Simulation summary

CdAt2 [R-3m], at 1 GPa; HSE06+D3; lowest q = 0 optical phonon frequency ν_opt (minus sign if imaginary) 39.39 cm⁻¹
Al6PAs5 [C222]; GFN1-xTB (tight binding); lowest q = 0 optical phonon frequency ν_opt (minus sign if imaginary) 60.97 cm⁻¹
Ta2W3Ti2 [R-3m]; EAM (force field); lowest q = 0 optical phonon frequency ν_opt (minus sign if imaginary) 112.2 cm⁻¹
PtRhAl2 [Fm-3m]; PET-OMAD-S (machine-learned potential); lowest q = 0 optical phonon frequency ν_opt (minus sign if imaginary) 128.4 cm⁻¹
Li3AsSe3S [Cm], on the lattice of Li3SbSe3S; HSE06 hybrid DFT; lowest q = 0 optical phonon frequency ν_opt (minus sign if imaginary) 67.54 cm⁻¹
TaCo2In [Fm-3m]; DFT (PBEsol); lowest q = 0 optical phonon frequency ν_opt (minus sign if imaginary) 158.7 cm⁻¹
ordered Sn0.25Ge0.75S [Pm], +2.4% biaxial strain in the (001) plane, other dimensions held; rVV10; lowest q = 0 optical phonon frequency ν_opt (minus sign if imaginary) 38.13 cm⁻¹
Te [P3121], -0.5% uniaxial strain along [0001]; r2SCAN meta-GGA; lowest q = 0 optical phonon frequency ν_opt (minus sign if imaginary) 81.67 cm⁻¹
NaHgSbS4 [I-4]; PET-MAD-S 1.6+D3(BJ) (machine-learned potential); lowest q = 0 optical phonon frequency ν_opt (minus sign if imaginary) 32.95 cm⁻¹
H [P63/mmc], at 1 GPa; rVV10 (remark: doubtful: two programs disagree under rVV10); lowest q = 0 optical phonon frequency ν_opt (minus sign if imaginary) -179.5 cm⁻¹
TaMn4Mo5 [P4/mmm]; PET-OMat-S (machine-learned potential); lowest q = 0 optical phonon frequency ν_opt (minus sign if imaginary) 53.72 cm⁻¹
ZnSnSb2 [R3m]; r2SCAN meta-GGA; lowest q = 0 optical phonon frequency ν_opt (minus sign if imaginary) 36.67 cm⁻¹
LiTiRhGe [F-43m]; DFT (PBEsol); lowest q = 0 optical phonon frequency ν_opt (minus sign if imaginary) 201.2 cm⁻¹; ε∞ (isotropic average) 19.90; n∞ (orientational average) 4.461; refractive index difference ne − no 0.000
Cs3SO4F [P-43m]; DFT-LDA; lowest q = 0 optical phonon frequency ν_opt (minus sign if imaginary) -37.47 cm⁻¹
MnRh2Ti [Fm-3m], on the lattice of MnRh2Ga; r2SCAN meta-GGA; lowest q = 0 optical phonon frequency ν_opt (minus sign if imaginary) 211.1 cm⁻¹
TaPt [R-3m]; PET-OMat-S (machine-learned potential); lowest q = 0 optical phonon frequency ν_opt (minus sign if imaginary) 75.24 cm⁻¹
ZrMoSe4 [P-6m2]; rVV10; lowest q = 0 optical phonon frequency ν_opt (minus sign if imaginary) 18.48 cm⁻¹
Ca2BN2H [R-3m]; DFT (PBEsol); lowest q = 0 optical phonon frequency ν_opt (minus sign if imaginary) 74.58 cm⁻¹; ε∞ (isotropic average) 3.875; n∞ (orientational average) 1.968; refractive index difference ne − no 0.077
Cu3TaS4 [P-43m]; DFT (PBEsol); lowest q = 0 optical phonon frequency ν_opt (minus sign if imaginary) 43.20 cm⁻¹
YNi4Sn [Cmmm]; r2SCAN meta-GGA; lowest q = 0 optical phonon frequency ν_opt (minus sign if imaginary) 91.98 cm⁻¹
Sr2ZnSi3 [Cm]; PET-OMat-S (machine-learned potential); lowest q = 0 optical phonon frequency ν_opt (minus sign if imaginary) 71.35 cm⁻¹
BeZnSi2Bi4 [I-4]; DFT (PBEsol); lowest q = 0 optical phonon frequency ν_opt (minus sign if imaginary) 40.64 cm⁻¹
CaV2O6 [C2/m], -1.5% biaxial strain in the (001) plane; DFT (PBEsol); lowest q = 0 optical phonon frequency ν_opt (minus sign if imaginary) 99.35 cm⁻¹; ε∞ (isotropic average) 3.891; n∞ (orientational average) 1.972
Li3Te2 [P-3m1]; DFT-LDA; lowest q = 0 optical phonon frequency ν_opt (minus sign if imaginary) 12.64 cm⁻¹